Calculated properties

[HSE06 hybrid DFT] NaCaSbCl₆ (P312): volume of the conventional unit cell = 259.0 Å³, number of formula units Z = 1
[DFT (PBEsol)] V₂PdAuS₄ (vanadium palladium gold sulfide) (P-3m1): volume of the conventional unit cell (Z = 1) = 125.3 Å³
[PET-OMat-S (machine-learned potential)] Sr₂GeS₄ (Fddd): volume of the conventional unit cell (56 atoms) = 1594 Å³
[HSE06 hybrid DFT] Sc3YGaN5 (Imm2): volume of the conventional unit cell = 233.0 Å³, number of formula units Z = 2, volume per atom = 11.65 Å³
[DFT-LDA] CoNi₂Ge (cobalt nickel germanide) (P4/mmm): volume of the conventional unit cell (Z = 1) = 42.21 Å³, volume per atom = 10.55 Å³
[rigid-ion Morse (force field)] Ba₂TiSnO₆ (barium titanium tin oxide) (P4/mmm): volume of the conventional unit cell = 134.4 Å³, number of atoms in the cell = 10
[AM05] ferroelectric sodium nitrite: volume of the conventional unit cell (8 atoms) = 109.8 Å³
[rev-vdW-DF2] antiperovskite tetrairon mononitride: volume of the conventional unit cell (Z = 1) = 53.25 Å³
[r2SCAN meta-GGA] WCo intermetallic (R-3m): volume of the conventional unit cell (hexagonal axes) = 1005 Å³, number of atoms in the cell = 78
[PBE+D3(BJ)] CdI2-type iridium ditelluride: volume of the conventional unit cell = 71.06 Å³, number of formula units Z = 1
[r2SCAN meta-GGA] FeNiAs4 (P21/c): volume of the conventional unit cell = 190.2 Å³, number of atoms in the cell = 12, volume per atom = 15.85 Å³
[DFT (PBEsol)] Sr₄Zn₃HgO₈ (strontium zinc mercury oxide) (R-3m): volume of the conventional unit cell (hexagonal axes) = 911.6 Å³, number of formula units Z = 3, volume per atom = 18.99 Å³
[r2SCAN+D3(BJ)] HfSnPtS6 (P3m1): volume of the conventional unit cell (Z = 1) = 191.3 Å³, volume per atom = 21.25 Å³
[r2SCAN meta-GGA] HfZrTi₂As₂ (hafnium zirconium titanium arsenide) (I4mm): volume of the conventional unit cell = 209.6 Å³, number of atoms in the cell = 12
[DFT (PBEsol)] Al₂BP₃ (P3m1): volume of the conventional unit cell = 209.0 Å³, number of formula units Z = 2
[GFN1-xTB (tight binding)] GaAl3As3Sb (R3m): volume of the conventional unit cell (hexagonal axes, 24 atoms) = 555.3 Å³, volume per atom = 23.14 Å³